DFT results

Q: What does r2SCAN give for AgZn2GaO4 [Aem2] (remark: doubtful)?
A: The directional harmonic mean hole mass ⟨1/mh*⟩⁻¹ is 2.127 mₑ.